{"formula": "Ga4Al3N2As5", "sg": "Imm2", "xc": "r2SCAN meta-GGA", "crystal density [g/cc]": 4.793, "avg. NN distance rNN [angstrom]": 2.267, "lattice constant a [angstrom]": 3.767, "b lattice parameter [angstrom]": 3.803, "c lattice constant [angstrom]": 36.88, "mean N-site bond distance (CN = 4) [angstrom]": 2.102}